First-principles data

Crystal  Symmetry  Theory  Strongest IR peak position [cm-1]  Absolute infrared intensity of the most intense band [km/mol]  ΣI_IR [km/mol]  Wavenumber of the highest-lying longitudinal polar phonon [cm-1]
SrZrN₂ (strontium zirconium nitride)  P4/nmm  DFT-r2SCAN  446  3488  6035  769